First-principles data

r2SCAN predicts that the 193Ir Mössbauer spectrum of tetragonal Nb4WIr5 in P4/mmm has an average isomer shift relative to Ir metal of 1.03 mm/s.
r2SCAN gives the 193Ir Mössbauer spectrum of monoclinic La2CuIrO6 in P21/m an average isomer shift relative to Ir metal of -1.22 mm/s.
r2SCAN gives the 193Ir Mössbauer spectrum of monoclinic HfZrIr2Sb2 in Pm an average isomer shift relative to Ir metal of 0.36 mm/s.
r2SCAN predicts that the 193Ir Mössbauer spectrum of tetragonal Y2FeIr4Ge3 in P-4m2 has an average isomer shift relative to Ir metal of 0.29 mm/s.
r2SCAN predicts that the 193Ir Mössbauer spectrum of tetragonal Sc5Ir4In in P4/mmm has an average isomer shift relative to Ir metal of 1.31 mm/s.